beryllium silver lead selenide BeAg2PbSe4 (space group I-4, #82), on the lattice of BeAg2GeSe4 | PET-OMat-S (machine-learned potential) | lowest optical phonon at the zone centre (negative if imaginary): 10.48 cm⁻¹
CsK$_3$H$_4$ (space group I4/mmm, #139) | PET-OMat-S+D3(BJ) (machine-learned potential) | lowest optical phonon at the zone centre (negative if imaginary): 55.18 cm⁻¹
RbKS (space group F$\bar{4}$3m, #216) | PBEsol | lowest optical phonon at the zone centre (negative if imaginary): 104.3 cm⁻¹ | mean electronic relative permittivity: 3.220 | long-wavelength refractive index (mean over directions): 1.794 | birefringence (extraordinary less ordinary index): 0.000
LiNbO3-type ZnSnO3 (space group R3c), +1.5% uniaxial strain along [1-100] | r2SCAN | lowest optical phonon at the zone centre (negative if imaginary): 108.5 cm⁻¹ | mean electronic relative permittivity: 4.353 | long-wavelength refractive index (mean over directions): 2.087